Calculated properties

When SbTeBr (space group Pnma) is calculated with r2SCAN+rVV10, the cell volume is 393.1 Å³, the number of atoms in the cell is 12 and the volume per atom is 32.76 Å³.
We ran r2SCAN on KTlCdF₆ (space group P312) and found that its cell volume (Z = 1) is 164.3 Å³.
We ran PET-OMat-S (machine-learned potential) on GaAlAsSb (space group Pmm2) and found that its cell volume (4 atoms) is 107.3 Å³.
When fluorite cadmium difluoride (space group Fm3̄m) is calculated with rSCAN, the cell volume (Z = 4) is 156.9 Å³.
When InGaGe₂O₇ (space group Imma) is calculated with r2SCAN+D3(BJ), the cell volume (Z = 4) is 437.6 Å³.
We ran r2SCAN+rVV10 on NaFePb2O6 (space group R3) and found that its cell volume (hexagonal axes) is 380.9 Å³ and its number of formula units Z is 3.
When Ti4NiAg (space group P4/mmm) is calculated with HSE06, the cell volume is 94.64 Å³ and the number of atoms in the cell is 6.
When LiSc₃Cl₈ (space group R3̄m) is calculated with r2SCAN+rVV10, the cell volume (hexagonal axes) is 811.1 Å³ and the number of formula units Z is 3.
When Zr2In3 (space group P4/m) is calculated with r2SCAN+rVV10, the cell volume is 218.8 Å³, the number of formula units Z is 2 and the volume per atom is 21.88 Å³.
When NaLi₂TaO₄ (space group C2/m) is calculated with PBEsol, the cell volume is 174.0 Å³, the number of formula units Z is 2 and the volume per atom is 10.87 Å³.
When Cs₃MnCrO₈ (space group R3m) is calculated with r2SCAN+U, the cell volume (hexagonal axes, 39 atoms) is 772.2 Å³.
We ran r2SCAN on titanium(II) oxide (TiO) (space group P6̄2m) and found that its cell volume (Z = 3) is 61.56 Å³ and its volume per atom is 10.26 Å³.
When Al₃BN₄ (space group P6₃mc) is calculated with PET-OMat-S (machine-learned potential), the cell volume is 150.0 Å³ and the number of formula units Z is 2.
When SiCl₃ (space group R3̄) is calculated with SCAN+rVV10, the cell volume (hexagonal axes) is 669.5 Å³ and the number of atoms in the cell is 24.
When Lu4N3 (space group I4/mmm) is calculated with PBEsol, the cell volume (Z = 2) is 209.4 Å³.
We ran PBEsol on NbB2 (space group I41/amd) and found that its cell volume (12 atoms) is 109.0 Å³.
We ran LAK on Sr₂Mg₃ZnP₄ (space group P3̄m1) and found that its cell volume is 455.4 Å³ and its number of formula units Z is 2.
When Sr₂CoO₂Cl₂ (space group I4/mmm) is calculated with rev-vdW-DF2, the cell volume is 243.2 Å³ and the number of formula units Z is 2.
When HgBiAs (space group R3m) is calculated with r2SCAN+rVV10, the cell volume (hexagonal axes, Z = 3) is 264.9 Å³ and the volume per atom is 29.43 Å³.
We ran r2SCAN0 on RhSn8Ge7F48 (space group Fmmm) and found that its cell volume (Z = 4) is 4611 Å³ and its volume per atom is 18.01 Å³.
When Ge₃Sn₂SiN₈ (space group Pm) is calculated with MACE-MPA-0 (machine-learned potential), the cell volume is 192.1 Å³ and the number of atoms in the cell is 14.
We ran r2SCAN+rVV10 on orthorhombic platinum monosilicide and found that its cell volume is 119.6 Å³, its number of atoms in the cell is 8 and its volume per atom is 14.95 Å³.
When arsenic(III) selenide (As₂Se₃) (space group C2/m) is calculated with PET-OMAD-S+D3(BJ) (machine-learned potential), the cell volume is 425.4 Å³ and the number of formula units Z is 4.
When NiCl₂·2H₂O (space group C2/m) is calculated with r2SCAN+U+rVV10, the cell volume (18 atoms) is 207.0 Å³ and the volume per atom is 11.50 Å³.